Simulation summary

Task: estimate the PET-OMat-S (machine-learned potential) result for Ti5SnN6 (space group C2/m, No. 12).
Answer: volume of the unit cell 244.3 Å³, number of formula units Z 2 and volume per atom 10.18 Å³

Task: estimate the PET-OMat-S+D3(BJ) (machine-learned potential) result for CaCl2-type calcium bromide.
Answer: volume of the unit cell 192.2 Å³ and number of formula units Z 2

Task: estimate the BEEF-vdW result for InGaTe3 (space group Cmc21, No. 36).
Answer: volume of the unit cell 706.7 Å³ and number of formula units Z 4

Task: estimate the r²SCAN+rVV10 result for ScCrBr6 (space group P-31c, No. 163).
Answer: volume of the unit cell (Z = 2) 454.2 Å³ and volume per atom 28.39 Å³

Q: What does r²SCAN give for MgZrO3 (space group R-3)?
A: The volume of the unit cell (hexagonal axes) is 348.3 Å³ and the number of atoms in the cell is 30.

Task: estimate the rVV10 result for TiZrSe3Te (space group P3m1, No. 156).
Answer: volume of the unit cell 152.7 Å³ and number of formula units Z 1

Q: What does PBE+U give for Li3CuV2O6 (space group C2/m, No. 12)?
A: The volume of the unit cell (24 atoms) is 227.3 Å³.

Task: estimate the r²SCAN+U result for BaMoO3 (space group P4/mmm).
Answer: volume of the unit cell (5 atoms) 67.80 Å³

Task: estimate the DFT-LDA result for alpha-molybdenum diboride.
Answer: volume of the unit cell 25.33 Å³, number of atoms in the cell 3 and volume per atom 8.442 Å³

Q: What does r²SCAN+rVV10 give for FeZrI3Cl3 (space group R3, No. 146)?
A: The volume of the unit cell (hexagonal axes, 24 atoms) is 759.1 Å³.

Q: What does PET-OMat-S+D3(BJ) (machine-learned potential) give for Ga2S3 (space group I41md)?
A: The volume of the unit cell is 479.0 Å³ and the number of atoms in the cell is 20.

Q: What does GGA-PBE give for BaZn(SeO3)2 (space group P-1, No. 2)?
A: The volume of the unit cell (20 atoms) is 450.0 Å³.

Task: estimate the HSEsol result for BaCuScSe3 (space group Cmcm, No. 63).
Answer: volume of the unit cell 559.2 Å³, number of atoms in the cell 24 and volume per atom 23.30 Å³

Task: estimate the PET-OMAD-S (machine-learned potential) result for Pt3SeTe5 (space group P31m).
Answer: volume of the unit cell (9 atoms) 214.3 Å³

Task: estimate the PET-OMat-S (machine-learned potential) result for SmAgTe2 (space group R-3m).
Answer: volume of the unit cell (hexagonal axes, Z = 3) 364.9 Å³

Task: estimate the r²SCAN result for HfAs2O5 (space group C2/c, No. 15).
Answer: volume of the unit cell (32 atoms) 459.2 Å³ and volume per atom 14.35 Å³